First-principles data

a model fitted to full electron-phonon transport (PBEsol, on bands fitted to HSE06's) predicts that InS in Pnnm has an optimal orientation-averaged p-type S²σ from a model fitted to full e-ph matrix elements of 8.4 μW/(cm K²).